First-principles data

MACE-MPA-0+D3(BJ) (machine-learned potential) gives monoclinic HfTi2S6 [C2/m, #12] a conventional cell volume of 357.1 Å³ and a number of atoms in the cell of 18.
DFT-PBEsol predicts that tetragonal Be3B2O6 [P42/mnm, #136] has a conventional cell volume (22 atoms) of 152.0 Å³ and a volume per atom of 6.910 Å³.
DFT (r2SCAN) gives orthorhombic CrMnB2 [Amm2, #38] a conventional cell volume of 66.96 Å³ and a number of atoms in the cell of 8.
DFT-PBEsol predicts that orthorhombic MnFe5Pt2 [Pmmm, #47] has a conventional cell volume of 100.9 Å³, a number of formula units Z of 1 and a volume per atom of 12.62 Å³.
DFT (r2SCAN) gives rhombohedral Sc6SbO12 [R-3, #148] a conventional cell volume (hexagonal axes) of 650.4 Å³, a number of formula units Z of 3 and a volume per atom of 11.41 Å³.
r2SCAN+rVV10 predicts that orthorhombic Zn3Al2Sb2Te3 [Imm2, #44] has a conventional cell volume (Z = 2) of 570.8 Å³.
SevenNet-l3i5 (machine-learned potential) gives monoclinic Pd4Cu3Sn2 [C2/m, #12] a conventional cell volume of 277.5 Å³ and a number of atoms in the cell of 18.
PET-MAD-S 1.6 (machine-learned potential) predicts that orthorhombic SiGe [Pmma, #51] has a conventional cell volume of 85.59 Å³, a number of atoms in the cell of 4 and a volume per atom of 21.40 Å³.
DFT (LDA) predicts that V2TiSiC4 [P3m1] has a conventional cell volume of 88.56 Å³, a number of atoms in the cell of 8 and a volume per atom of 11.07 Å³.
DFT (r2SCAN) predicts that monoclinic PdTa2S6 [C2/m, #12] has a conventional cell volume (Z = 2) of 339.3 Å³.
Stillinger-Weber (force field) predicts that HgZn4Te5 [R3m] has a conventional cell volume (hexagonal axes) of 881.2 Å³ and a number of formula units Z of 3.
DFT-PBE predicts that cubic Sc4Rh7Si6 [Im-3m, #229] has a conventional cell volume of 519.5 Å³ and a number of formula units Z of 2.
DFT (r2SCAN) gives cubic Ba2ZrSnO6 [Fm-3m, #225] a conventional cell volume (Z = 4) of 578.4 Å³ and a volume per atom of 14.46 Å³.
PET-OMat-S (machine-learned potential) predicts that monoclinic CaBe2AsP [C2/m, #12] has a conventional cell volume of 339.4 Å³ and a number of atoms in the cell of 20.
DFT (r2SCAN) predicts that trigonal SrMgHgAs2 [P3m1, #156] has a conventional cell volume (Z = 1) of 127.0 Å³ and a volume per atom of 25.40 Å³.
r2SCAN+U predicts that monoclinic Na2NiGaO4 [P2/m, #10] has a conventional cell volume (8 atoms) of 80.40 Å³ and a volume per atom of 10.05 Å³.